- CaY6Li intermetallic (No. 187): PET-OMAD-S (machine-learned potential) cell volume V (8 atoms) 245.1 Å³
- Mg2SeTe (R-3m): CHGNet 0.3.0 (machine-learned potential) cell volume V (hexagonal axes) 286.6 Å³, number of formula units Z 3